Simulation summary

crystal, space group, system, method, strain energy [meV atom⁻¹], average in-plane stress (σxx + σyy)/2 (tensile > 0) [GPa]
SiC, "P3m1, #156", ε_biax = -0.75% in the (0001) plane, GFN1-xTB (tight binding), 1.915, -3.586